Simulation summary

Mn2 Ni9 Pt1 [#164] / SOGGA11 (remark: another spin order may be lower) / net magnetic moment 12.63 μB per formula unit
Cs2 F1 Nb1 O3 [#36] / r2SCAN+rVV10 / magnetic moment 0.00 μB per formula unit